Formula & Symmetry & Method & Result \\
\hline
VCoSi & F-43m & PBEsol & cell volume (Z = 4) 154.3 Å³ \\
SnZnSe$_2$ & #156 & r2SCAN+rVV10 & conventional cell volume 102.8 Å³; number of formula units Z 1 \\
In2Al5As4Sb3 & R3m & r²SCAN & unit cell volume (hexagonal axes, 42 atoms) 1140 Å³; volume per atom 27.15 Å³ \\
TiGeSi$_2$O$_8$ & #6 & PBEsol & unit cell volume (Z = 1) 106.4 Å³; volume per atom 8.870 Å³ \\